Within r2SCAN+rVV10, Ba₂PSb₂Sn₂ in C2/m, monoclinic is found to have a plasma energy ħω_p of 2.15 eV, a √⟨v_F²⟩ of 4.70 ×10⁵ m/s, a ρ_0λ product of 56.5 ×10⁻¹⁶ Ω m², a minimum unscreened plasma frequency of 1.48 eV, a largest intraband plasma frequency of 2.68 eV and a figure of merit ρλ along the optimal transport axis of 36.3 ×10⁻¹⁶ Ω m².
Within r2SCAN, Ca₂Cu₂Ge in C2/c, monoclinic is found to have a plasma energy ħω_p of 1.95 eV, a √⟨v_F²⟩ of 3.53 ×10⁵ m/s, a ρ_0λ product of 50.9 ×10⁻¹⁶ Ω m², a minimum unscreened plasma frequency of 1.46 eV, a largest intraband plasma frequency of 2.32 eV and a figure of merit ρλ along the optimal transport axis of 40.6 ×10⁻¹⁶ Ω m².
ZrBr in R-3m was studied in r2SCAN+rVV10, where its plasma energy ħω_p equals 0.52 eV, its √⟨v_F²⟩ equals 1.34 ×10⁵ m/s, its ρ_0λ product equals 309 ×10⁻¹⁶ Ω m², its minimum unscreened plasma frequency equals 0.08 eV, its largest intraband plasma frequency equals 0.63 eV and its figure of merit ρλ along the optimal transport axis equals 211 ×10⁻¹⁶ Ω m².
Within r2SCAN, Ca₃LaPt₈ in R3m, rhombohedral is found to have a plasma energy ħω_p of 4.02 eV, a √⟨v_F²⟩ of 3.65 ×10⁵ m/s, a ρ_0λ product of 12.2 ×10⁻¹⁶ Ω m², a minimum unscreened plasma frequency of 3.98 eV, a largest intraband plasma frequency of 4.11 eV and a figure of merit ρλ along the optimal transport axis of 12.1 ×10⁻¹⁶ Ω m².
Within r2SCAN, Ca₈Pd₂Rh in Cm, monoclinic is found to have a plasma energy ħω_p of 2.44 eV, a √⟨v_F²⟩ of 3.53 ×10⁵ m/s, a ρ_0λ product of 31.2 ×10⁻¹⁶ Ω m², a minimum unscreened plasma frequency of 2.17 eV, a largest intraband plasma frequency of 2.71 eV and a figure of merit ρλ along the optimal transport axis of 24.9 ×10⁻¹⁶ Ω m².
C₂NOTi₄ in R3̄m, rhombohedral was studied in r2SCAN, where its plasma energy ħω_p equals 5.33 eV, its √⟨v_F²⟩ equals 5.15 ×10⁵ m/s, its ρ_0λ product equals 9.57 ×10⁻¹⁶ Ω m², its minimum unscreened plasma frequency equals 4.06 eV, its largest intraband plasma frequency equals 5.86 eV and its figure of merit ρλ along the optimal transport axis equals 8.13 ×10⁻¹⁶ Ω m².
Within r2SCAN, NiScSn₂ in Cmcm, orthorhombic is found to have a plasma energy ħω_p of 3.71 eV, a √⟨v_F²⟩ of 5.16 ×10⁵ m/s, a ρ_0λ product of 19.6 ×10⁻¹⁶ Ω m², a minimum unscreened plasma frequency of 2.86 eV, a largest intraband plasma frequency of 4.13 eV and a figure of merit ρλ along the optimal transport axis of 15.8 ×10⁻¹⁶ Ω m².
Within r2SCAN+rVV10, TaNi2Te2Se in P21/m is found to have a plasma energy ħω_p of 1.76 eV, a √⟨v_F²⟩ of 2.31 ×10⁵ m/s, a ρ_0λ product of 39.9 ×10⁻¹⁶ Ω m², a minimum unscreened plasma frequency of 1.07 eV, a largest intraband plasma frequency of 2.46 eV and a figure of merit ρλ along the optimal transport axis of 21.9 ×10⁻¹⁶ Ω m².
GePt₅Sc in P4/mmm, tetragonal was studied in r2SCAN, where its plasma energy ħω_p equals 4.37 eV, its √⟨v_F²⟩ equals 6.21 ×10⁵ m/s, its ρ_0λ product equals 18.4 ×10⁻¹⁶ Ω m², its minimum unscreened plasma frequency equals 3.69 eV, its largest intraband plasma frequency equals 4.68 eV and its figure of merit ρλ along the optimal transport axis equals 15.8 ×10⁻¹⁶ Ω m².
MgPd2Zn3 in C2/c was studied in r2SCAN, where its plasma energy ħω_p equals 5.71 eV, its √⟨v_F²⟩ equals 8.18 ×10⁵ m/s, its ρ_0λ product equals 13.1 ×10⁻¹⁶ Ω m², its minimum unscreened plasma frequency equals 5.08 eV, its largest intraband plasma frequency equals 6.45 eV and its figure of merit ρλ along the optimal transport axis equals 10.8 ×10⁻¹⁶ Ω m².
Al₈Fe₄Mg in I4/mmm, tetragonal was studied in r2SCAN, where its plasma energy ħω_p equals 4.21 eV, its √⟨v_F²⟩ equals 4.68 ×10⁵ m/s, its ρ_0λ product equals 14.5 ×10⁻¹⁶ Ω m², its minimum unscreened plasma frequency equals 3.22 eV, its largest intraband plasma frequency equals 4.63 eV and its figure of merit ρλ along the optimal transport axis equals 12.3 ×10⁻¹⁶ Ω m².
Within r2SCAN, Zr2Se in P63/mmc is found to have a plasma energy ħω_p of 1.85 eV, a √⟨v_F²⟩ of 2.43 ×10⁵ m/s, a ρ_0λ product of 37.8 ×10⁻¹⁶ Ω m², a minimum unscreened plasma frequency of 1.53 eV, a largest intraband plasma frequency of 1.99 eV and a figure of merit ρλ along the optimal transport axis of 34.4 ×10⁻¹⁶ Ω m².
Within r2SCAN, Cu₂GeLa₂Si in P6̄m2, hexagonal is found to have a plasma energy ħω_p of 2.10 eV, a √⟨v_F²⟩ of 3.90 ×10⁵ m/s, a ρ_0λ product of 49.4 ×10⁻¹⁶ Ω m², a minimum unscreened plasma frequency of 1.16 eV, a largest intraband plasma frequency of 2.44 eV and a figure of merit ρλ along the optimal transport axis of 38.8 ×10⁻¹⁶ Ω m².
BaCaGe₃ in Cmcm, orthorhombic was studied in r2SCAN, where its plasma energy ħω_p equals 3.16 eV, its √⟨v_F²⟩ equals 5.18 ×10⁵ m/s, its ρ_0λ product equals 27.5 ×10⁻¹⁶ Ω m², its minimum unscreened plasma frequency equals 1.88 eV, its largest intraband plasma frequency equals 4.22 eV and its figure of merit ρλ along the optimal transport axis equals 17.2 ×10⁻¹⁶ Ω m².
Mn₃Ni in P4/mmm, tetragonal was studied in r2SCAN, where its plasma energy ħω_p equals 5.12 eV, its √⟨v_F²⟩ equals 4.43 ×10⁵ m/s, its ρ_0λ product equals 9.25 ×10⁻¹⁶ Ω m², its minimum unscreened plasma frequency equals 4.77 eV, its largest intraband plasma frequency equals 5.76 eV and its figure of merit ρλ along the optimal transport axis equals 7.88 ×10⁻¹⁶ Ω m².
Within r2SCAN, La3Cu2Ga7 in R-3m is found to have a plasma energy ħω_p of 3.71 eV, a √⟨v_F²⟩ of 4.93 ×10⁵ m/s, a ρ_0λ product of 20.5 ×10⁻¹⁶ Ω m², a minimum unscreened plasma frequency of 3.29 eV, a largest intraband plasma frequency of 3.90 eV and a figure of merit ρλ along the optimal transport axis of 18.8 ×10⁻¹⁶ Ω m².
Au₃Cu₁₂Ni in P4/mmm, tetragonal was studied in r2SCAN, where its plasma energy ħω_p equals 6.22 eV, its √⟨v_F²⟩ equals 8.93 ×10⁵ m/s, its ρ_0λ product equals 12.0 ×10⁻¹⁶ Ω m², its minimum unscreened plasma frequency equals 6.06 eV, its largest intraband plasma frequency equals 6.30 eV and its figure of merit ρλ along the optimal transport axis equals 11.7 ×10⁻¹⁶ Ω m².
Within r2SCAN, Sr2Cu3Ga4Ge in P-4m2 is found to have a plasma energy ħω_p of 4.91 eV, a √⟨v_F²⟩ of 6.79 ×10⁵ m/s, a ρ_0λ product of 14.3 ×10⁻¹⁶ Ω m², a minimum unscreened plasma frequency of 3.44 eV, a largest intraband plasma frequency of 5.50 eV and a figure of merit ρλ along the optimal transport axis of 11.5 ×10⁻¹⁶ Ω m².
Within r2SCAN, Au₁₀SnSr in Pmmm, orthorhombic is found to have a plasma energy ħω_p of 4.68 eV, a √⟨v_F²⟩ of 6.92 ×10⁵ m/s, a ρ_0λ product of 16.5 ×10⁻¹⁶ Ω m², a minimum unscreened plasma frequency of 4.19 eV, a largest intraband plasma frequency of 5.32 eV and a figure of merit ρλ along the optimal transport axis of 13.8 ×10⁻¹⁶ Ω m².
Within r2SCAN, Cr₁₁NiS₁₆ in C2/m, monoclinic is found to have a plasma energy ħω_p of 1.24 eV, a √⟨v_F²⟩ of 2.09 ×10⁵ m/s, a ρ_0λ product of 74.2 ×10⁻¹⁶ Ω m², a minimum unscreened plasma frequency of 0.63 eV, a largest intraband plasma frequency of 1.47 eV and a figure of merit ρλ along the optimal transport axis of 54.7 ×10⁻¹⁶ Ω m².
Within r2SCAN, BaCu₁₀Y in Pmmm, orthorhombic is found to have a plasma energy ħω_p of 4.66 eV, a √⟨v_F²⟩ of 5.32 ×10⁵ m/s, a ρ_0λ product of 13.4 ×10⁻¹⁶ Ω m², a minimum unscreened plasma frequency of 3.59 eV, a largest intraband plasma frequency of 6.15 eV and a figure of merit ρλ along the optimal transport axis of 8.58 ×10⁻¹⁶ Ω m².
Within r2SCAN, Co₃P₂Sr in C2/m, monoclinic is found to have a plasma energy ħω_p of 1.74 eV, a √⟨v_F²⟩ of 2.23 ×10⁵ m/s, a ρ_0λ product of 40.2 ×10⁻¹⁶ Ω m², a minimum unscreened plasma frequency of 1.22 eV, a largest intraband plasma frequency of 2.33 eV and a figure of merit ρλ along the optimal transport axis of 23.0 ×10⁻¹⁶ Ω m².
SrLaMg2 in Fm-3m was studied in r2SCAN, where its plasma energy ħω_p equals 3.49 eV, its √⟨v_F²⟩ equals 4.25 ×10⁵ m/s and its ρ_0λ product equals 17.8 ×10⁻¹⁶ Ω m².
Within r2SCAN, MgSn₃Sr in I4̄m2, tetragonal is found to have a plasma energy ħω_p of 3.41 eV, a √⟨v_F²⟩ of 5.40 ×10⁵ m/s, a ρ_0λ product of 27.2 ×10⁻¹⁶ Ω m², a minimum unscreened plasma frequency of 2.84 eV, a largest intraband plasma frequency of 4.33 eV and a figure of merit ρλ along the optimal transport axis of 18.2 ×10⁻¹⁶ Ω m².